Simulation summary

Formula	Symmetry	Method	Result
Re3Si	Fm-3m	DFT-PBEsol	crystal density 17.47 g/cm^3; mean nearest-neighbour (NN) spacing 2.626 Å; unit cell dimension a 6.064 Å; average distance from the Re site to its 8 nearest neighbors 2.626 Å
CoNi2B3	Cmcm	DFT (r2SCAN)	crystal density 7.40 g/cm^3; energy above the lowest-energy combination of other phases 6 meV atom⁻¹; crystal binding energy relative to isolated atoms 5.69 eV/atom; electronic density of states at the Fermi level N(E_F) 0.33 per eV per atom